crystal & symmetry & system & method & result \\
\hline
RbUO2(NO3)3 & R-3c & Rb and U on each other's sites, charge: 0 & DFT-r2SCAN & formation energy of a close antisite pair 8.57 eV \\
Tl2PbSnCl6 & P21/c & - & r²SCAN+rVV10 & computed E$_g$^dir 2.37 eV; computed E$_g$ (with SOC) 1.73 eV \\